{"formula": "monoclinic HfSi2O3N2", "sg": "Cm, No. 8", "xc": "r2SCAN", "bulk elastic modulus [GPa]": 126}
{"formula": "monoclinic Ba3SbO6", "sg": "P2_1/c, No. 14", "xc": "r2SCAN", "volume [Å^3/atom]": 17.5}
{"formula": "tetragonal Ti2FeN", "sg": "P4/nmm, No. 129", "xc": "r2SCAN", "crystal density [g cm⁻³]": 5.78, "energy relative to competing phases [meV atom⁻¹]": 60, "E_coh [eV atom⁻¹]": 5.77, "DOS at EF [per eV per atom]": 0.44}
{"formula": "monoclinic GaAlO3", "case": "Al_i", "xc": "r2SCAN with HSE06 band edges", "remark": "further charges may be stable", "zero-phonon energy for hole capture at a centre of charge +1 [eV]": 3.64, "relaxation energy for hole capture in charge state +1 [eV]": 1.25, "avg. phonon energy (h⁺ capture at q = +1) [meV]": 78, "lower bound on the HR factor for hole capture at charge +1": 16.0, "classical barrier ΔEb for non-radiative hole capture in the +1 charge state [eV]": 1.15, "PL peak position for radiative hole capture by the +1 charge state [eV]": 2.40}
{"formula": "hexagonal ScHf3", "sg": "P6_3/mmc, No. 194", "xc": "r2SCAN", "volume [Å^3/atom]": 22.6}
{"formula": "monoclinic Ba5Cd2Sb4O2", "sg": "C2/m, No. 12", "case": "hole transport", "xc": "r2SCAN + spin-orbit coupling", "remark": "The undoped crystal's own electrons and holes change the coefficient by 10 μV/K or more up to 10¹⁸ per cm³ at 300 K, up to 10²⁰ at 600 K and up to 10²⁰ at 900 K, and the second set's often at heavier doping and lower temperature too. Those values, of which some even have their sign reversed, hang on the gap, and on giving electrons and holes the same relaxation time. r2SCAN usually makes a gap too narrow. HSE06 gives these bands a gap of 0.37 eV", "thermopower S with 1e+18 carriers/cm³ at 600 K [uV/K]": -65, "thermopower S with 1e+19 carriers/cm³ at 600 K [uV/K]": 31, "thermopower S with 1e+20 carriers/cm³ at 600 K [uV/K]": 143, "thermopower S with 1e+21 carriers/cm³ at 600 K [uV/K]": 53}
{"formula": "crawfordite (Na3Sr(CO3)(PO4))", "xc": "r2SCAN shifted to the HSE06 gap", "refractive index n (λ → ∞)": 1.56, "electronic contribution to the dielectric constant": 2.45, "index of refraction n for 589 nm light": 1.58, "long-wavelength refractive-index anisotropy": 0.051, "refractive-index anisotropy at 589 nm": 0.054, "νd": 69, "measured": "refractive index = 1.565 (crawfordite, at 589 nm, greatest principal value)"}
{"formula": "orthorhombic Ag14AuBi", "sg": "Amm2, No. 38", "xc": "r2SCAN", "density of electronic states at εF [per eV per atom]": 0.28}
{"formula": "orthorhombic CaCu2O4", "sg": "Pmna, No. 53", "xc": "r2SCAN", "Pugh ratio (K/G)": 2.26, "longitudinal wave speed cL [km/s]": 5.63, "transverse acoustic velocity [km/s]": 2.97, "average sound speed v_avg [km/s]": 3.32, "ΘD [K]": 429, "minimum lattice thermal conductivity κ_min [W/m-K]": 1.2}
{"formula": "tetragonal SrMgSbF", "sg": "P4/nmm, No. 129", "case": "Co_Mg, growth conditions giving the lowest defect formation energy", "xc": "r2SCAN with HSE06 band edges", "remark": "further charges may be stable", "defect formation energy ΔHD,q (q = +3, EF = EV) [eV]": 1.59, "defect formation energy ΔHD,q (q = +2, EF = EV) [eV]": 1.03, "defect formation energy ΔHD,q (q = 0, EF = EV) [eV]": 0.69, "defect formation energy ΔHD,q (q = -1, EF = EV) [eV]": 1.64, "defect formation energy ΔHD,q (q = -2, EF = EV) [eV]": 3.91}
{"formula": "Sc2Ti3Ga4", "sg": "P21/c", "xc": "r2SCAN", "second-order elastic constant C44 [GPa]": 60.1, "second-order elastic constant C55 [GPa]": 58.7, "second-order elastic constant C66 [GPa]": 73.6, "second-order elastic constant C15 [GPa]": -1.3, "second-order elastic constant C25 [GPa]": -10.1, "second-order elastic constant C35 [GPa]": 2.1}
{"formula": "CdGa4Bi4S", "sg": "R3m", "xc": "r2SCAN+rVV10", "number of electrons in occupied 4d states per Cd atom": 10, "Cd 4d-band center vs. EF (occupied states) [eV]": -9.38, "number of electrons in occupied 4s states per Ga atom": 1.2, "Ga 4s-band center vs. EF (occupied states) [eV]": -6.81, "number of electrons in occupied 4p states per Ga atom": 1.9, "number of electrons in occupied 6s states per Bi atom": 1.6}
{"formula": "Mg2PdAgAu4", "sg": "P4/mmm", "xc": "r2SCAN", "ΔHf [eV atom⁻¹]": -0.42}
{"formula": "monoclinic NaCa2AtO6", "sg": "P2_1/c, No. 14", "xc": "r2SCAN", "minimum At–O interatomic distance [angstrom]": 1.98, "minimum Na–O interatomic distance [angstrom]": 2.26, "minimum Ca–O interatomic distance [angstrom]": 2.34}
{"formula": "cubic hafnium dodecaboride (111) grown on orthorhombic molybdenum trioxide (100)", "xc": "r2SCAN+rVV10", "minimum distance across the interface d_min [angstrom]": 1.37, "potential step due to the interface dipole [eV]": -1.30}
{"formula": "rhombohedral Li3CoGa3O8", "sg": "R-3m, No. 166", "xc": "r2SCAN+U", "energy above the hull (EAH) [meV atom⁻¹]": 53, "crystal density [g cm⁻³]": 5.00}
{"formula": "monoclinic Pd2GeO6", "sg": "C2/m, No. 12", "case": "two-dimensional crystal, 3 ML", "xc": "PBEsol", "surface ionization potential [eV]": 7.82}
{"formula": "tetragonal SrIrGe3", "sg": "I4mm, No. 107", "xc": "r2SCAN", "average atomic basin volume of strontium from Bader analysis [Å^3]": 18.0, "average atomic basin volume of iridium from Bader analysis [Å^3]": 24.5, "average atomic basin volume of germanium from Bader analysis [Å^3]": 19.6}
{"formula": "hexagonal Sc4InC2S", "sg": "P-6m2, No. 187", "xc": "r2SCAN", "Im ε_inter at ħω = 3 eV": 8.2, "Im ε_inter at ħω = 5 eV": 8.0}
{"formula": "tetragonal FeNiRh4In2", "sg": "P4/mmm, No. 123", "xc": "r2SCAN", "principal component of the electric field gradient at the rhodium site [×10²¹ V/m²]": -1.18, "EFG asymmetry parameter η at the Rh site": 0.07}
{"formula": "trigonal PbBiInCl6", "sg": "P-31c, No. 163", "xc": "r2SCAN+rVV10", "number of electrons in occupied 5s states per In atom": 1.9, "centre of gravity of the occupied In 5s states with respect to the top of the valence band [eV]": -2.08, "number of electrons in occupied 5p states per In atom": 0.7, "number of electrons in occupied 3p states per Cl atom": 5.4, "centre of gravity of the occupied Cl 3p states with respect to the top of the valence band [eV]": -2.98}
{"formula": "hexagonal ruthenium(0001) grown on α-Co2Si(001)", "xc": "r2SCAN+rVV10", "ideal work of separation [J/m2]": 4.75, "minimum distance across the interface d_min [angstrom]": 2.34, "work function difference (film minus the substrate) [eV]": 0.270}
{"formula": "Sc6RuGa5", "sg": "Cmmm", "xc": "r2SCAN", "number of electrons in occupied 4p states per Ga atom": 2.4, "Ga 4p-band center vs. EF (occupied states) [eV]": -2.68}
{"formula": "Ba3As2", "sg": "P-3m1", "xc": "LDA", "remark": "doubtful: the gap is so narrow that the bands may be crossed or inverted", "calculated electronic band gap [eV]": 0.02}